Simulation summary

Compound & Symmetry & Functional & Result & measured \\
\hline
α-quartz germanium dioxide & P3$_1$21, trigonal & DFT-HSE06 & calculated minimum direct band gap 5.53 eV & band gap 6.6 eV (hexagonal, quartz type) \\
Sn2W8Se11S12 & P-3 & DFT-HSE06 & calculated minimum direct band gap 1.20 eV & - \\
potassium neptunium titanium telluride (K$_3$NpTi$_2$Te$_6$) & C2/m, monoclinic & DFT-HSE06 & calculated minimum direct band gap 1.33 eV & - \\
monoclinic UCeRb2Te4 & P2/m & DFT-HSE06 & calculated minimum direct band gap 1.05 eV & - \\
C$_{12}$H$_8$N$_2$O$_4$Se & C2/c, monoclinic & DFT-HSE06 & calculated minimum direct band gap 2.43 eV; calculated band gap with SOC 2.43 eV & - \\
C$_7$H$_7$N$_5$O$_3$ & P$\bar{1}$, triclinic & DFT-HSE06 & calculated minimum direct band gap 4.07 eV; calculated band gap with SOC 4.07 eV & - \\
FeOCl & Pmmn & DFT-HSE06 & calculated minimum direct band gap 2.94 eV & - \\
Rb$_2$TeBr$_4$F$_2$ & C2/m, monoclinic & DFT-HSE06 & calculated minimum direct band gap 3.23 eV; calculated band gap with SOC 2.79 eV; calculated spin-orbit-corrected direct band-gap energy 3.09 eV & - \\
K2TlPaS4 & P2/m & DFT-HSE06 & calculated minimum direct band gap 2.26 eV; calculated band gap with SOC 1.74 eV; calculated spin-orbit-corrected direct band-gap energy 2.02 eV & - \\
HgZnTe2 & Pmn21 & DFT-HSE06 & calculated minimum direct band gap 0.92 eV; calculated band gap with SOC 0.69 eV; calculated spin-orbit-corrected direct band-gap energy 0.69 eV & - \\
barium titanium fluoride (Ba$_2$Ti$_2$F$_{11}$) & P3$_2$21, trigonal & DFT-HSE06 & calculated minimum direct band gap 0.49 eV & - \\
K$_2$SnS$_6$O$_{21}$ & P$\bar{3}$, trigonal & DFT-HSE06 & calculated minimum direct band gap 5.76 eV; calculated band gap with SOC 5.77 eV; calculated spin-orbit-corrected direct band-gap energy 5.77 eV & - \\